{"formula": "Ti7In2Ga2B8", "sg": "Pmn21", "xc": "PBEsol", "magnetic moment [μB/formula unit]": 0.00}
{"formula": "HfFe5S6", "sg": "P-31m", "xc": "optPBE-vdW", "remark": "not the ground state", "magnetic moment [μB/formula unit]": 5.92}